Computed values

Compound; Symmetry; Theory; Remark; Result
CaWO4; I41/a; WC; -; "unit-cell volume 307.3 Å³; number of formula units Z 4; volume per atom 12.80 Å³"
zinc titanium nitride (ZnTiN2); #186; r²SCAN; -; "volume of the conventional unit cell 84.80 Å³; number of formula units Z 2"
ZrTi3S8; #21; GFN1-xTB (tight binding); -; "unit cell volume 492.8 Å³; number of atoms in the cell 24"
GeSnO4; #65; GGA-PBE; -; volume of the unit cell (12 atoms) 133.9 Å³
orthorhombic ditungsten carbide; -; PET-OMAD-S (machine-learned potential); -; "unit-cell volume 148.0 Å³; number of formula units Z 4"
lithium potassium sulfate (KLiSO4); #216; MACE-MPA-0 (machine-learned potential); -; "conventional cell volume 467.3 Å³; number of atoms in the cell 28"
ZrTi3C2S2; #156; r²SCAN; -; "unit cell volume 105.9 Å³; number of atoms in the cell 8"
InGaPSb; #25; MACE-MPA-0 (machine-learned potential); -; "cell volume V 112.0 Å³; number of formula units Z 1"
SrHfSb2; #166; MACE-MPA-0 (machine-learned potential); -; "conventional cell volume (hexagonal axes) 363.7 Å³; number of atoms in the cell 12"
Nb2S5; #51; r2SCAN+rVV10; -; volume of the unit cell (42 atoms) 833.7 Å³
Cs2CuScCl6; #164; GGA-PBEsol; -; conventional cell volume (Z = 1) 268.2 Å³
RbCr2O6; #227; DFT-LDA; -; "unit-cell volume 883.1 Å³; number of formula units Z 8; volume per atom 12.27 Å³"
Sr3TeS6; #12; HSE; -; "volume of the unit cell (20 atoms) 533.6 Å³; volume per atom 26.68 Å³"
SmBiO3; #148; HSE; -; cell volume (hexagonal axes, Z = 6) 492.6 Å³
La2In3Sn; Cm; GGA-PBEsol; -; "volume of the conventional unit cell (Z = 2) 328.6 Å³; volume per atom 27.38 Å³"
LaAgCdSb2; #156; r²SCAN; -; "unit cell volume 143.8 Å³; number of formula units Z 1"
BaCa5HfO8; Immm; GGA-PBEsol; -; conventional cell volume (30 atoms) 457.4 Å³
Ti2Rh3Cu; #164; r²SCAN; -; "unit-cell volume 167.0 Å³; number of formula units Z 2"
Ba3CoV2O9; #164; PET-OMat-S (machine-learned potential); -; unit cell volume (15 atoms) 195.7 Å³
CaCu6Ge2; #123; HSE; -; unit-cell volume (9 atoms) 136.9 Å³
TaWTiC3; #146; r²SCAN; -; cell volume (hexagonal axes, Z = 3) 195.8 Å³
MoAl5; R32; EAM (force field); doubtful: it relaxed to a cell whose proportions differ from the given one's by over 8%; "unit cell volume (hexagonal axes) 309.2 Å³; number of formula units Z 3"
Ta8Ru3In; #123; r²SCAN; -; "unit cell volume 205.8 Å³; number of atoms in the cell 12"
titanium disulfide (TiS2); #122; GGA-PBE; -; cell volume V (Z = 4) 321.5 Å³
Ti2SeS3; #6; r2SCAN+rVV10; -; "cell volume V 120.2 Å³; number of formula units Z 1"
Hf2Zr2CN3; #166; r²SCAN; -; "volume of the unit cell (hexagonal axes) 289.2 Å³; number of atoms in the cell 24"
lithium magnesium germanate (Li2MgGeO4); #31; r²SCAN; -; conventional cell volume (Z = 2) 171.7 Å³
Hf2Zr3GaAl3; P63/mcm; r²SCAN; -; "unit cell volume 353.3 Å³; number of atoms in the cell 18"
Co5Al6; Immm; GGA-PBEsol; -; unit cell volume (Z = 2) 266.2 Å³
TiAsSe4; #10; r2SCAN+D3(BJ); -; "unit cell volume (6 atoms) 136.3 Å³; volume per atom 22.72 Å³"
Sc2Br3; #12; vdW-DF3-opt2; -; "cell volume V 547.8 Å³; number of formula units Z 4"
MnCoCuGe2; #51; r²SCAN; -; "unit-cell volume (10 atoms) 135.0 Å³; volume per atom 13.50 Å³"